DFT results

ordered NaTlSe₂.₅S₀.₅ (space group Cm, monoclinic) was studied in HSE06 (remark: doubtful: it includes the strain energy of another functional's geometry), where its NaTlS₃–NaTlSe₃ mixing energy (Cm endmembers as reference) equals 2.248 meV/atom.